First-principles data

AgGaSiTe4 (space group No. 82); r²SCAN; crystallographic density Dx 5.33 g/cm3; E_hull (compound itself excluded from the hull) 6 meV per atom; atomization energy per atom 3.02 eV per atom
C2N2Se3 (space group No. 62); r²SCAN+D4; crystallographic density Dx 3.23 g/cm3; E_hull (compound itself excluded from the hull) 491 meV per atom
CsCuZrTe3 (space group No. 10); r²SCAN+rVV10; crystallographic density Dx 5.62 g/cm3; E_hull (compound itself excluded from the hull) 31 meV per atom; atomization energy per atom 4.01 eV per atom; total DOS at the Fermi energy 0.09 per eV per atom
LiAuI4 (space group No. 15); r²SCAN+rVV10; crystallographic density Dx 5.60 g/cm3; E_hull (compound itself excluded from the hull) 49 meV per atom; atomization energy per atom 2.33 eV per atom
Eu2Pd5Cu (space group No. 123); r²SCAN; crystallographic density Dx 10.61 g/cm3; E_hull (compound itself excluded from the hull) 94 meV per atom; atomization energy per atom 4.10 eV per atom; total DOS at the Fermi energy 1.28 per eV per atom
RhBO3 (space group No. 167); r²SCAN; crystallographic density Dx 5.96 g/cm3; E_hull (compound itself excluded from the hull) -39 meV per atom; atomization energy per atom 5.79 eV per atom
PbNiF6 (space group R-3); r²SCAN; crystallographic density Dx 5.91 g/cm3; E_hull (compound itself excluded from the hull) -38 meV per atom; atomization energy per atom 3.76 eV per atom
CsCuMgS2 (space group No. 119); r²SCAN+rVV10; crystallographic density Dx 4.09 g/cm3; E_hull (compound itself excluded from the hull) -6 meV per atom; atomization energy per atom 3.81 eV per atom
rocksalt lithium iodide, (001) in-plane biaxial strain of +0.75%; GGA-PBEsol; crystallographic density Dx 4.278 g/cm3; mean NN distance 2.938 Å; distance from iodine to the closest atom in its first coordination shell 2.938 Å; longest I bond length in the first coordination shell 2.973 Å; ε⊥ (normal to the (001) plane) -0.439 % [expt.: unstrained LiI (Fm-3m): density = 4.061 g/cm³ (single crystal, 298 K)]
Rb2NaGdCl6 (space group No. 87); r²SCAN; crystallographic density Dx 3.11 g/cm3; E_hull (compound itself excluded from the hull) 3 meV per atom; atomization energy per atom 3.85 eV per atom
Ga4P3SCl (space group No. 29); r²SCAN+D4; crystallographic density Dx 3.74 g/cm3; E_hull (compound itself excluded from the hull) 11 meV per atom
arsenious oxide (space group No. 14); GGA-PBE; crystallographic density Dx 3.30 g/cm3; E_hull (compound itself excluded from the hull) -116 meV per atom; atomization energy per atom 4.26 eV per atom [expt.: As2O3 (amorphous): density = 3.79 g/cm³; As2O3 (arsenolite, Fd-3m): cohesive energy = 4.1007 eV per atom (0 K)]
K2NaYF6 (space group P21/c); r²SCAN; crystallographic density Dx 3.09 g/cm3; atomization energy per atom 4.80 eV per atom
Cs2NaLaI6 (space group Fm-3m); r²SCAN+rVV10; crystallographic density Dx 4.19 g/cm3; E_hull (compound itself excluded from the hull) 27 meV per atom; atomization energy per atom 3.27 eV per atom [expt.: Cs2NaLaI6 (elpasolite): density = 4.2 g/cm³ (approximate value, Ce-doped)]
Ca2MnNiSi2 (space group No. 129); r²SCAN; crystallographic density Dx 3.55 g/cm3; E_hull (compound itself excluded from the hull) 13 meV per atom; atomization energy per atom 4.11 eV per atom; total DOS at the Fermi energy 0.46 per eV per atom
RbCo2In9 (space group P6/mmm); r²SCAN; crystallographic density Dx 7.23 g/cm3; atomization energy per atom 2.76 eV per atom; total DOS at the Fermi energy 0.23 per eV per atom
rhombohedral gallium(III) fluoride; r²SCAN+rVV10; crystallographic density Dx 4.73 g/cm3; E_hull (compound itself excluded from the hull) -1034 meV per atom; atomization energy per atom 4.37 eV per atom [expt.: density = 4.47 g/cm³ (rhombohedral), cohesive energy = 4.35 eV per atom (heats of formation)]
BiAuO2 (space group No. 15); r²SCAN; crystallographic density Dx 9.45 g/cm3; atomization energy per atom 3.60 eV per atom
TaNbS6 (space group Pm); GGA-PBE; crystallographic density Dx 4.83 g/cm3; E_hull (compound itself excluded from the hull) 48 meV per atom; atomization energy per atom 4.96 eV per atom; total DOS at the Fermi energy 0.28 per eV per atom
MnFe2VO6 (space group No. 146); r²SCAN; crystallographic density Dx 5.20 g/cm3; E_hull (compound itself excluded from the hull) 22 meV per atom; atomization energy per atom 5.46 eV per atom; total DOS at the Fermi energy 0.23 per eV per atom
SrPt2Si2 (space group No. 139); r²SCAN; crystallographic density Dx 9.55 g/cm3; E_hull (compound itself excluded from the hull) 90 meV per atom; atomization energy per atom 5.41 eV per atom; total DOS at the Fermi energy 0.47 per eV per atom
PdPtGeSi (space group No. 6); GGA-PBE; crystallographic density Dx 10.44 g/cm3; mean NN distance 2.462 Å; unit cell dimension a 5.718 Å; b-axis length 3.639 Å; c lattice constant 6.152 Å; angle between the a and c axes of the conventional cell 90.49 °
Ba2NbVO6 (space group No. 139); r²SCAN+U; crystallographic density Dx 6.43 g/cm3
V2O5 (space group P4/n); r²SCAN; crystallographic density Dx 3.41 g/cm3; E_hull (compound itself excluded from the hull) -67 meV per atom; atomization energy per atom 5.84 eV per atom [expt.: V2O5 (Pmmn): cohesive energy = 5.6292 eV per atom (0 K); V2O5 (shcherbinaite, Pmmn): density = 3.36 g/cm³ (synthetic)]
KI (space group Pm-3m); r²SCAN+rVV10; crystallographic density Dx 3.62 g/cm3; E_hull (compound itself excluded from the hull) 41 meV per atom; atomization energy per atom 2.84 eV per atom [expt.: KI (Fm-3m): cohesive energy = 125.1 kcal/mol, or 2.712 eV per atom; KI (cubic, Fm-3m): density = 3.13 g/cm³ (specific gravity)]
Cr2RhPt (space group No. 123); GGA-PBE; crystallographic density Dx 12.14 g/cm3; E_hull (compound itself excluded from the hull) -10 meV per atom; atomization energy per atom 5.10 eV per atom; total DOS at the Fermi energy 1.04 per eV per atom
NbCoB2 (space group No. 62); GGA-PBE; crystallographic density Dx 7.50 g/cm3; atomization energy per atom 6.76 eV per atom; total DOS at the Fermi energy 0.47 per eV per atom
RuAsP (space group No. 31); r²SCAN; crystallographic density Dx 7.30 g/cm3; E_hull (compound itself excluded from the hull) 6 meV per atom; atomization energy per atom 4.75 eV per atom [expt.: RuAsP (loellingite, Pnnm): density = 7.41 g/cm³ (298 K)]
ZrBC (space group No. 63); r²SCAN; crystallographic density Dx 5.85 g/cm3; E_hull (compound itself excluded from the hull) 146 meV per atom; atomization energy per atom 7.22 eV per atom; total DOS at the Fermi energy 0.34 per eV per atom
Na3NpF8 (space group No. 139); r²SCAN; crystallographic density Dx 4.86 g/cm3; E_hull (compound itself excluded from the hull) -46 meV per atom; atomization energy per atom 4.57 eV per atom
PdSi2As2 (space group P21/c); GGA-PBEsol; crystallographic density Dx 5.72 g/cm3; total DOS at the Fermi energy 0.28 per eV per atom
YbLu2ScO6 (space group R3); r²SCAN; crystallographic density Dx 8.41 g/cm3; E_hull (compound itself excluded from the hull) 53 meV per atom; atomization energy per atom 6.88 eV per atom